Computed values

- tetragonal NiPdPtSn intermetallic (space group P4/nmm), Sn-119 Moessbauer spectrometry: r²SCAN isomeric shift of Sn referred to CaSnO3 or SnO2 1.32 mm/s, QS(Sn) 0.10 mm/s, EFG Vzz (Sn) -1.25 ×10²¹ V/m², EFG asymmetry parameter η at the Sn site 0.00
- BaZnGa (space group P-6m2): rSCAN DOS within ~0.2 eV of EF 0.824 states/eV per atom, mean Fermi speed 4.054 10⁵ m/s
- CaTi4(PO4)6 (space group R-3): r²SCAN static εr 14.5
- trigonal Nb4W3Mo2 intermetallic (space group P-3m1): r²SCAN (remark: metallic, and in good metals electrons carry most of the heat) electronic thermal conductivity LσT at 300 K (Wiedemann–Franz) 140 W/(m K), K/G 2.57, longitudinal wave speed cL 5.46 km/s, transverse acoustic velocity 2.76 km/s, Debye velocity 3.10 km/s, θD 361 K, minimal lattice thermal conductivity (k_min) 0.94 W/(m K)
- hexagonal La3CuSiSe7 (space group P6_3): r2SCAN+rVV10 and r2SCAN conduction-band Fröhlich electron–phonon coupling constant 1.37, Eb (electron polaron) 32 meV, conduction-band polaron mass 0.94 mₑ, dimensionless Fröhlich hole–phonon coupling constant 1.70, binding energy of the hole polaron 40 meV, hole-polaron mass m_pol 1.4 mₑ
- rhombohedral MgCN2 (01-12) with a cubic ScN (100) overlayer: r2SCAN+rVV10 work of interfacial separation 1.02 J m⁻², shortest distance across the interface 2.30 Å, dipole-induced potential shift at the interface -0.0153 eV
- trigonal GeSi3C3Sn (space group P3m1), -2% uniaxial strain along [0001]: r2SCAN+rVV10 DOS within ~0.4 eV of EF 0.103 states/eV per atom
- monoclinic Sr4CaYCu4Co2O14 (space group C2/m): r2SCAN+U E_f -2.10 eV per atom
- tetragonal Sc2Cu4ZnGa3 intermetallic (space group P-4m2): r²SCAN volume per atom 15.6 A^3/atom
- hexagonal gadolinium silver oxide (GdAgO2) (space group P6_3/mmc): r²SCAN magnetic moment 0.00 μB/atom
- rhombohedral zinc platinum fluoride (ZnPtF6) (space group R-3), S on the F site, in the growth that favours it most: r2SCAN with HSE06 band edges defect formation enthalpy with the Fermi energy at midgap 3.20 eV
- chalcopyrite NaPN2: HSE06 calculated Eg^dir 6.327 eV
- tetragonal Ag2CoNiAl4 intermetallic (space group P4mm): PET-OMat-S (machine-learned potential) volume per atom 14.3 A^3/atom
- triclinic C14H10Hg2S2 (space group P-1): r2SCAN+rVV10 distance between the nearest carbon and hydrogen atoms 1.08 Å, dNN(C–C) 1.22 Å, distance between the nearest carbon and sulfur atoms 1.73 Å, distance between the nearest mercury and carbon atoms 2.05 Å
- trigonal radium magnesium bismuth hydride (RaMgBiH) (space group P3m1): r2SCAN+rVV10 shifted to the HSE06 gap refractive index perpendicular to the c axis at 589 nm 3.86, n (E ∥ c, λ = 589 nm) 3.24
- antiperovskite Mn3AgN: r²SCAN E_f -0.32 eV per atom
- rhombohedral scandium telluride (Sc2Te3) (space group R-3), (10-10) face, 8.1 Å film: LDA surface ionisation energy 5.36 eV
- trigonal Hf3SnSe3Te5 (space group P3m1), at 3 GPa: HSE06+D3(BJ) DOS within ~0.4 eV of EF 0.131 states/eV per atom
- monoclinic Ca2ZnPN (space group P2_1/m): r²SCAN conduction-band Fröhlich electron–phonon coupling constant 1.23, Eb (electron polaron) 59 meV, conduction-band polaron mass 1.1 mₑ, dimensionless Fröhlich hole–phonon coupling constant 0.922, binding energy of the hole polaron 44 meV, hole-polaron mass m_pol 0.42 mₑ
- tetragonal Hf2CrIr2CuGa2 (space group P-4m2): MACE-MPA-0 (machine-learned potential) (remark: without LO-TO splitting) highest-frequency Γ mode without LO–TO splitting 209 1/cm
- calcite-type NiCO3: r2SCAN+U EFG Vzz (Ni) -0.34 ×10²¹ V/m², EFG asymmetry parameter η at the Ni site 0.00, Ni quadrupolar coupling constant CQ (absolute value) 1.32 MHz, highest Ni NQR frequency 0.658 MHz, EFG Vzz (C) 2.91 ×10²¹ V/m², EFG asymmetry parameter η at the C site 0.00
- orthorhombic strontium manganese fluoride (SrMnF4) (space group Cmc2_1): r2SCAN+U mean combined spin moment of each Mn atom and the polarization it induces 5 μB
- Zr4Cr4Si7 (space group I4/mmm), (110) surface, ending in 0.5 Si (out of 3 Si) over half a plane of Cr, 2.5 Si (out of 3 Si) and 2 Si: r²SCAN magnetic moment within the atomic spheres of the uppermost Cr atoms 2.87 μB
- ScTi2Co3 (space group P4/mmm), no spin: r²SCAN ρ_calc 6.45 g/cm³, atomisation energy per atom 4.86 eV per atom, electronic density of states at the Fermi level N(EF) 1.003 per eV per atom
- IrWTe4 (space group Cm): r2SCAN+rVV10 distance between the nearest tungsten and tellurium atoms 2.59 Å, distance between the nearest iridium and tellurium atoms 2.66 Å
- Ba2GeO2S2 (space group P21/m), electrons: HSE06 with spin–orbit coupling Seebeck coefficient (1e+18 cm⁻³ doping, 900 K) -596 uV/K, Seebeck coefficient (1e+19 cm⁻³ doping, 900 K) -399 uV/K, Seebeck coefficient (1e+20 cm⁻³ doping, 900 K) -213 uV/K, Seebeck coefficient (1e+21 cm⁻³ doping, 900 K) -89 uV/K
- triclinic C8H10Cl2O2Ru (space group P-1): r2SCAN+rVV10 C44 15.8 GPa, C55 10.3 GPa, C66 9.2 GPa, C14 -2.7 GPa, C15 -3.8 GPa, C16 -3.7 GPa
- monoclinic CdMgAsO4F (space group C2/c): PBEsol (remark: without LO-TO splitting) highest-frequency Γ mode without LO–TO splitting 833 1/cm
- C18H28Br2O2 (space group P-1): r2SCAN+rVV10 density-of-states mass of conduction electrons 8.4 mₑ, effective conduction band density of states (300 K) 6.1e+20 cm^-3, splitting between the lowest and second-lowest conduction bands 0.16 eV, hole effective mass 9.6 mₑ, mdh* 8.9 mₑ, Nv at 300 K 6.7e+20 cm^-3
- triclinic C14H18Br2N2Pd (space group P-1): r2SCAN+rVV10 shear elastic modulus 6.1 GPa, E-modulus 15.7 GPa, Poisson's coefficient ν 0.29, ρ_calc 2.17 g/cm³, modulus of hydrostatic compression 11.3 GPa, universal elastic anisotropy index 3.1
- triclinic Hf15SiO32 (space group P1): r²SCAN volume per atom 11.2 A^3/atom
- LiAcZr2N4 (space group Cmcm): r²SCAN effective mass of electrons 0.38 mₑ